Computed values

rhombohedral KS2Sm (R-3m), temperature: 600 K
functional: r2SCAN+rVV10
cubic anharmonicity of the forces at classical thermal amplitudes as a percentage of the harmonic term: 29
percentage contribution of four-phonon processes to the scattering of heat-carrying phonons: 13
100 × κ_C/(κ_P + κ_C): 5

orthorhombic O5PRbV (P212121), temperature: 600 K
functional: r2SCAN+U
cubic anharmonicity of the forces at classical thermal amplitudes as a percentage of the harmonic term: 20

AgCu2TaSe4 (P-42m), at 600 K
functional: r2SCAN+rVV10
cubic anharmonicity of the forces at classical thermal amplitudes as a percentage of the harmonic term: 28
percentage contribution of four-phonon processes to the scattering of heat-carrying phonons: 31
100 × κ_C/(κ_P + κ_C): 5

triclinic BaGa2GeSe6 (P1), temperature: 600 K
functional: r2SCAN+rVV10
cubic anharmonicity of the forces at classical thermal amplitudes as a percentage of the harmonic term: 25
percentage contribution of four-phonon processes to the scattering of heat-carrying phonons: 21
100 × κ_C/(κ_P + κ_C): 36

orthorhombic FKNb2O6Sr (Immm), temperature: 300 K
functional: r2SCAN meta-GGA
cubic anharmonicity of the forces at classical thermal amplitudes as a percentage of the harmonic term: 15
percentage contribution of four-phonon processes to the scattering of heat-carrying phonons: 14
100 × κ_C/(κ_P + κ_C): 21

tetragonal FeGa2Se4 (P-42m), temperature: 600 K
functional: r2SCAN meta-GGA
cubic anharmonicity of the forces at classical thermal amplitudes as a percentage of the harmonic term: 26
percentage contribution of four-phonon processes to the scattering of heat-carrying phonons: 16
100 × κ_C/(κ_P + κ_C): 2

MAB phase AlB2Mn2 (Cmmm), temperature: 600 K
functional: r2SCAN meta-GGA
cubic anharmonicity of the forces at classical thermal amplitudes as a percentage of the harmonic term: 20
percentage contribution of four-phonon processes to the scattering of heat-carrying phonons: 8
100 × κ_C/(κ_P + κ_C): 1

pyrochlore Dy2O7Ru2, temperature: 600 K
functional: r2SCAN meta-GGA
cubic anharmonicity of the forces at classical thermal amplitudes as a percentage of the harmonic term: 20
percentage contribution of four-phonon processes to the scattering of heat-carrying phonons: 21
100 × κ_C/(κ_P + κ_C): 26

triclinic FeO6Sc2Sn (P1), temperature: 600 K
functional: r2SCAN+U
cubic anharmonicity of the forces at classical thermal amplitudes as a percentage of the harmonic term: 23
percentage contribution of four-phonon processes to the scattering of heat-carrying phonons: 9
100 × κ_C/(κ_P + κ_C): 14

delafossite AgFeO2 (R-3m), temperature: 300 K
functional: r2SCAN+U
cubic anharmonicity of the forces at classical thermal amplitudes as a percentage of the harmonic term: 19
percentage contribution of four-phonon processes to the scattering of heat-carrying phonons: 17
100 × κ_C/(κ_P + κ_C): 1

tetragonal ordered Ga0.5Al0.5Sb (P-4m2), temperature: 300 K
functional: r2SCAN+rVV10
cubic anharmonicity of the forces at classical thermal amplitudes as a percentage of the harmonic term: 16
percentage contribution of four-phonon processes to the scattering of heat-carrying phonons: 21
100 × κ_C/(κ_P + κ_C): 0.00

monoclinic Ba2CuGaS4 (P21/m), temperature: 300 K
functional: r2SCAN meta-GGA
cubic anharmonicity of the forces at classical thermal amplitudes as a percentage of the harmonic term: 23
percentage contribution of four-phonon processes to the scattering of heat-carrying phonons: 29
100 × κ_C/(κ_P + κ_C): 23

monoclinic BiCaSe4Y (P2/m), temperature: 600 K
functional: r2SCAN+rVV10
cubic anharmonicity of the forces at classical thermal amplitudes as a percentage of the harmonic term: 27
percentage contribution of four-phonon processes to the scattering of heat-carrying phonons: 14
100 × κ_C/(κ_P + κ_C): 12

Li5ReN4 (Pmmn), at 300 K
functional: r2SCAN meta-GGA
cubic anharmonicity of the forces at classical thermal amplitudes as a percentage of the harmonic term: 17
percentage contribution of four-phonon processes to the scattering of heat-carrying phonons: 4
100 × κ_C/(κ_P + κ_C): 5

orthorhombic Ag2SiTe3 (Cmc21), temperature: 300 K
functional: r2SCAN+rVV10
cubic anharmonicity of the forces at classical thermal amplitudes as a percentage of the harmonic term: 23
percentage contribution of four-phonon processes to the scattering of heat-carrying phonons: 30
100 × κ_C/(κ_P + κ_C): 18

monoclinic H2O8Se2Zn (P21/c), temperature: 300 K
functional: r2SCAN meta-GGA
cubic anharmonicity of the forces at classical thermal amplitudes as a percentage of the harmonic term: 17